DFT-r2SCAN predicts that Co2ThB2N (space group I4/mmm, #139) has a total spin moment of 0.00 μB per formula unit.